Computed values

Li2ZnTiO4 in P21 by PBEsol → net moment 0.00 μB/formula unit
La3Pb in Pm-3m by r²SCAN (remark: the magnetic order is undecided) → magnetic moment per formula unit 1.11 μB
YMoB4 in Pbam by HSE06 → total spin moment per formula unit 0.00 μB
Sc2CrAsP in Pnma by PBE → net magnetic moment 0.00 μB/formula unit
Ag2RhAu in Cmmm by LDA → magnetic moment per formula unit 0.44 μB
MnHfSb2 in P-3m1 by r2SCAN+SOC → total magnetic moment 4.25 μB/formula unit
FeCo2RhIr4 in I4/mmm by r²SCAN → net magnetic moment 0.00 μB/formula unit
NiGaV3Se8 in R3m by r²SCAN → total magnetic moment 0.00 μB per formula unit
CoZrTa3Se4 in Pbam by r²SCAN → total spin moment 0.00 μB/formula unit
Rh7Ir5 in Cmmm by r²SCAN → net magnetic moment 0.00 μB per formula unit
Ba2AlMoO6 in C2/m by r2SCAN+U → net magnetic moment 0.00 μB/formula unit
NbS2F2 in P-1 by r2SCAN+rVV10 → total spin moment 0.00 μB/formula unit
BaCuMnSe3 in P21/m by r²SCAN → total spin moment per formula unit 4.00 μB
La3PtBi in Cmcm by r2SCAN+rVV10 → total magnetic moment 0.63 μB/formula unit
Pb2YF7 in Immm by PBE → magnetic moment 0.00 μB/formula unit
high-temperature cubic rubidium perchlorate by r²SCAN → magnetic moment 0.00 μB per formula unit
Ca5Al2 in Ibam by r²SCAN → total spin moment per formula unit 0.00 μB
MnAg2Ga in P4/mmm by PBEsol → total magnetization per formula unit 0.00 μ_B
corundum V2O3 in R-3c by rSCAN (remark: other calculations of this phase find no net moment) → net magnetic moment 2.57 μB per formula unit
V5P9 in Cm by r²SCAN → magnetic moment 0.00 μB per formula unit
Cd2Mn2SeTe3 in P3m1 by r²SCAN (remark: not the ground state) → magnetic moment 10.0 μB per formula unit
Mg3In2Si3O12 in Ia-3d by r²SCAN → magnetic moment 0.00 μB per formula unit
K2CoO3 in Cmme by r²SCAN → magnetic moment per formula unit 0.00 μB
Tc6CoGe in P-6m2 by r²SCAN → magnetic moment 0.00 μB per formula unit